DFT results

LaIr2Ga2 in I4/mmm, (103)-oriented surface, Ir-terminated, with Ga beneath; DFT-r2SCAN; mean tensile surface stress (τ11 + τ22)/2 -0.5 N/m
KNa2BN2 in I4/mmm, (101)-oriented surface, terminated by a half layer of K, with Na beneath; DFT-r2SCAN; mean tensile surface stress (τ11 + τ22)/2 0.0 N/m